DFT results

Ca2SiS4 (Pnma), Si on S's site, site 8d at 0.17 0.54 0.27 by r2SCAN with HSE06 band edges (remark: further charges may be stable) -> zero-phonon line (ZPL) for electron capture at q = +1 2.43 eV, Franck–Condon shift for electron capture at charge +1 2.06 eV, average phonon energy for electron capture in charge state +1 18 meV, lower bound on the Huang–Rhys factor S for electron capture in charge state +1 114.8, classical barrier height Eb for radiationless electron capture at defect charge +1 0.02 eV
PbIBr (Pnma), O(I) by r2SCAN+rVV10 with HSE06 band edges (remark: further charges may be stable) -> zero-phonon line (ZPL) for electron capture at q = 0 2.53 eV, Franck–Condon shift for electron capture at charge 0 0.87 eV, average phonon energy for electron capture in charge state 0 24 meV, lower bound on the Huang–Rhys factor S for electron capture in charge state 0 36.5, classical barrier height Eb for radiationless electron capture at defect charge 0 0.79 eV, free-to-bound emission peak (radiative electron capture, initial q = 0) 1.66 eV
CaTe2 (Pa-3), As(Te) by r2SCAN+rVV10 with HSE06 band edges -> zero-phonon line (ZPL) for electron capture at q = 0 1.57 eV, Franck–Condon shift for electron capture at charge 0 0.59 eV, average phonon energy for electron capture in charge state 0 13 meV, lower bound on the Huang–Rhys factor S for electron capture in charge state 0 45.2, classical barrier height Eb for radiationless electron capture at defect charge 0 0.41 eV, free-to-bound emission peak (radiative electron capture, initial q = 0) 0.98 eV
InGa7N8 (Cm), V(N), site 2a at 0.69 0 0.0 by r2SCAN with HSE06 band edges (remark: further charges may be stable) -> zero-phonon line (ZPL) for electron capture at q = +3 2.07 eV, Franck–Condon shift for electron capture at charge +3 0.76 eV, average phonon energy for electron capture in charge state +3 37 meV, lower bound on the Huang–Rhys factor S for electron capture in charge state +3 20.8, classical barrier height Eb for radiationless electron capture at defect charge +3 0.56 eV, free-to-bound emission peak (radiative electron capture, initial q = +3) 1.30 eV
α-Si3N4 (P31c), Nb on Si's site, site 6c at 0.08 0.51 0 by hybrid DFT (HSE06) -> zero-phonon line (ZPL) for electron capture at q = +1 3.37 eV, Franck–Condon shift for electron capture at charge +1 0.68 eV, average phonon energy for electron capture in charge state +1 114 meV, lower bound on the Huang–Rhys factor S for electron capture in charge state +1 5.9, classical barrier height Eb for radiationless electron capture at defect charge +1 2.68 eV, free-to-bound emission peak (radiative electron capture, initial q = +1) 2.70 eV
BaWTeO5F2 (P21/c), Te vacancy by r2SCAN with HSE06 band edges (remark: further charges may be stable) -> zero-phonon line (ZPL) for electron capture at q = -3 1.68 eV, Franck–Condon shift for electron capture at charge -3 1.06 eV, average phonon energy for electron capture in charge state -3 52 meV, lower bound on the Huang–Rhys factor S for electron capture in charge state -3 20.3, classical barrier height Eb for radiationless electron capture at defect charge -3 0.09 eV
Na2PtSe2 (Cmc2_1), N(Se), site 4a at 0 0.05 0.26 by r2SCAN with HSE06 band edges -> ZPL for capture of a valence-band hole (initial charge state -1) 1.46 eV, Franck-Condon shift dFC for capture of a hole by a center of charge -1 0.37 eV, average phonon energy for hole capture in charge state -1 26 meV, lower-bound Huang-Rhys factor for capture of a hole by the defect with charge -1 14.6, classical barrier ΔEb for non-radiative hole capture in the -1 charge state 0.78 eV, vertical emission energy for radiative hole capture by the -1 state 1.08 eV
2H-WSe2 (P6_3/mmc), Br(Se) by hybrid DFT (HSE06) -> ZPL for capture of a valence-band hole (initial charge state 0) 1.28 eV, Franck-Condon shift dFC for capture of a hole by a center of charge 0 0.07 eV, vertical emission energy for radiative hole capture by the 0 state 1.22 eV, full width at half maximum of the emission band at room temperature for hole capture at charge 0 0.14 eV
15R-SiC, C(i) by r2SCAN with HSE06 band edges -> ZPL for capture of a valence-band hole (initial charge state 0) 1.66 eV, Franck-Condon shift dFC for capture of a hole by a center of charge 0 0.42 eV, average phonon energy for hole capture in charge state 0 114 meV, lower-bound Huang-Rhys factor for capture of a hole by the defect with charge 0 3.6, classical barrier ΔEb for non-radiative hole capture in the 0 charge state 0.93 eV, vertical emission energy for radiative hole capture by the 0 state 1.24 eV
ZnSeO3 (Pnma), Co(Zn) by r2SCAN with HSE06 band edges -> ZPL for capture of a valence-band hole (initial charge state -1) 3.80 eV, Franck-Condon shift dFC for capture of a hole by a center of charge -1 0.66 eV, average phonon energy for hole capture in charge state -1 59 meV, lower-bound Huang-Rhys factor for capture of a hole by the defect with charge -1 11.2, classical barrier ΔEb for non-radiative hole capture in the -1 charge state 3.74 eV, vertical emission energy for radiative hole capture by the -1 state 3.14 eV
Li2HfO3 (C2/c), O vacancy, site 8f at 0.23 0.42 0.51 by r2SCAN with HSE06 band edges -> ZPL for capture of a valence-band hole (initial charge state +1) 3.69 eV, Franck-Condon shift dFC for capture of a hole by a center of charge +1 1.27 eV, average phonon energy for hole capture in charge state +1 58 meV, lower-bound Huang-Rhys factor for capture of a hole by the defect with charge +1 21.8, vertical emission energy for radiative hole capture by the +1 state 2.43 eV
In3AlSb4 (P-43m), O(Sb) by r2SCAN+rVV10 with HSE06 band edges -> ZPL for capture of a valence-band hole (initial charge state 0) 0.43 eV, Franck-Condon shift dFC for capture of a hole by a center of charge 0 0.15 eV, average phonon energy for hole capture in charge state 0 16 meV, lower-bound Huang-Rhys factor for capture of a hole by the defect with charge 0 9.6, classical barrier ΔEb for non-radiative hole capture in the 0 charge state 0.13 eV, vertical emission energy for radiative hole capture by the 0 state 0.28 eV